Computed values

Ni (Fm-3m); r²SCAN; shear modulus: 110 GPa; Young's modulus: 283 GPa [observed: shear modulus = 76 GPa (fcc), Young's modulus = 199.5 GPa (fcc)]